KC2N2I (C2/m)
functional: PBEsol
mean high-frequency relative permittivity: 2.630
mean long-wavelength refractive index: 1.622

Al3GaSi2O10 (Pnn2)
functional: r²SCAN
mean high-frequency relative permittivity: 2.755
mean long-wavelength refractive index: 1.660

Ba3SrI4Br4 (Pm)
functional: r²SCAN
mean high-frequency relative permittivity: 3.807
mean long-wavelength refractive index: 1.951

KNa5H4F2 (Cm)
functional: r2SCAN+D3(BJ)
mean high-frequency relative permittivity: 2.474
mean long-wavelength refractive index: 1.573

GaAsO4 (I41/amd)
functional: PBEsol
mean high-frequency relative permittivity: 4.490
mean long-wavelength refractive index: 2.119

MgGa2HfO6 (R3)
functional: LDA
mean high-frequency relative permittivity: 4.236
mean long-wavelength refractive index: 2.058
birefringence (n_e − n_o): -0.048

Be2ZnCdSe4 (Pm)
functional: PBEsol
mean high-frequency relative permittivity: 6.873
mean long-wavelength refractive index: 2.622

Mg2Cd2TeS3 (Pm)
functional: PBEsol
remark: doubtful: it relaxed to a cell whose proportions differ from the given one's by over 8%
mean high-frequency relative permittivity: 5.709
mean long-wavelength refractive index: 2.389

Rb2HfClBr5 (I4mm)
functional: r2SCAN+D3(BJ)
mean high-frequency relative permittivity: 3.195
mean long-wavelength refractive index: 1.787
birefringence (n_e − n_o): -0.025

CdTlN3O6 (R3)
functional: AM05
mean high-frequency relative permittivity: 3.510
mean long-wavelength refractive index: 1.873
birefringence (n_e − n_o): 0.007

Be2AuGaSe4 (I-42m)
functional: PBEsol
remark: doubtful
mean high-frequency relative permittivity: 8.986
mean long-wavelength refractive index: 2.998

Cs2SiAs2 (Ibam)
functional: EV93
mean high-frequency relative permittivity: 5.578
mean long-wavelength refractive index: 2.362

Al3GaC2O2 (Fmm2), +0.8% uniaxial strain along [010]
functional: PBEsol
remark: doubtful
mean high-frequency relative permittivity: 5.867
mean long-wavelength refractive index: 2.422

BaSrZnP2 (Cmc21)
functional: PBEsol
remark: doubtful
mean high-frequency relative permittivity: 10.41
lattice thermal conductivity at 300 K, averaged over x, y and z: 1.975 W/(m·K)
isotopically pure lattice thermal conductivity κ_pure at 300 K, averaged over x, y and z: 1.986 W/(m·K)
mean long-wavelength refractive index: 3.227

InAu2AsTe4 (P1)
functional: r²SCAN
remark: doubtful
mean high-frequency relative permittivity: 11.81
mean long-wavelength refractive index: 3.436

powellite (CaMoO4)
functional: LDA
mean high-frequency relative permittivity: 4.037
mean long-wavelength refractive index: 2.009
birefringence (n_e − n_o): 0.007
measured: refractive index 1.974 (powellite, tetragonal, at 589 nm), size of the birefringence 0.011 (powellite, at 589 nm)

Sr2In2O2Te3 (C2/m)
functional: r²SCAN
remark: doubtful
mean high-frequency relative permittivity: 8.257
mean long-wavelength refractive index: 2.873

CaPb2SnTe4 (P4/mmm), +2.4% biaxial strain parallel to (001), zero out-of-plane strain
functional: r²SCAN
remark: doubtful
mean high-frequency relative permittivity: 18.48
mean long-wavelength refractive index: 4.299

TlSeO3F (P21/m)
functional: r2SCAN+D3(BJ)-ATM
mean high-frequency relative permittivity: 3.766
mean long-wavelength refractive index: 1.941

CaZn4Se4Te (Imm2), +4.5% shear, axes [100] and [010]
functional: PBEsol
remark: doubtful
mean high-frequency relative permittivity: 7.096
mean long-wavelength refractive index: 2.664

K2Ba2BiSb (P-4m2), 2:2 superlattice
functional: PBEsol
remark: doubtful
mean high-frequency relative permittivity: 6.549
mean long-wavelength refractive index: 2.559